Computed values

[r2SCAN meta-GGA] Zn2EuAs2 in P-3m1, #164: conventional cell volume (Z = 1) = 108.2 Å³
[r2SCAN meta-GGA] Hf2ZrCN2 in P4/nmm: conventional cell volume = 144.7 Å³, number of atoms in the cell = 12, volume per atom = 12.06 Å³
[r2SCAN+rVV10] MgCl2·H2O in Pnma, #62: conventional cell volume = 358.1 Å³, number of atoms in the cell = 24
[DFT (PBE)] AlSc3N4 in C2/m, #12: conventional cell volume = 172.5 Å³, number of formula units Z = 2, volume per atom = 10.78 Å³
[r2SCAN meta-GGA] Pd9LaSr2 in P63/mmc, #194: conventional cell volume = 462.0 Å³, number of formula units Z = 2
[DFT-LDA] ZnCdTe2 in P3m1, #156: conventional cell volume = 235.4 Å³, number of formula units Z = 2
[DFT (PBEsol)] Na4ZnPAs in R3m: conventional cell volume (hexagonal axes, 21 atoms) = 535.9 Å³
[r2SCAN meta-GGA] Ag2BaGeS4 in I222, #23: conventional cell volume = 382.4 Å³, number of formula units Z = 2